| Crystal | Space group | Functional | Unit-cell volume (Z = 2) [Å³] | Volume per atom [Å³] |
|---|---|---|---|---|
| C₄HfWZr₂ | Cm | PBEsol | 188.9 | 11.81 |